Simulation summary

Task: estimate the PBE+D3(BJ) result for Nb3MoS8 (Cm).
Answer: volume of the unit cell 433.4 Å³ and number of atoms in the cell 24

Q: What does r²SCAN give for MgPb$_{3}$S$_{4}$ (C2/m)?
A: The volume of the unit cell is 391.8 Å³, the number of atoms in the cell is 16 and the volume per atom is 24.49 Å³.

Task: estimate the LAK result for Sc2YN3 (C2/m).
Answer: volume of the unit cell 307.2 Å³ and number of atoms in the cell 24

Q: What does SevenNet-l3i5+D3(BJ) (machine-learned potential) give for CdHg3MgTe5 (R3m)?
A: The volume of the unit cell (hexagonal axes) is 1041 Å³, the number of formula units Z is 3 and the volume per atom is 34.72 Å³.

Q: What does GGA-PBEsol give for MgZnO2 (Pna21)?
A: The volume of the unit cell is 189.7 Å³ and the number of formula units Z is 4.

Q: What does PET-OMat-S (machine-learned potential) give for V$_{6}$AlSn (Amm2)?
A: The volume of the unit cell (16 atoms) is 234.8 Å³.

Q: What does GGA-PBEsol give for V$_{4}$GeTe$_{8}$ (F$\bar{4}$3m)?
A: The volume of the unit cell is 1262 Å³ and the number of atoms in the cell is 52.

Q: What does GFN1-xTB (tight binding) give for Si5C (I-4m2)?
A: The volume of the unit cell (12 atoms) is 214.3 Å³.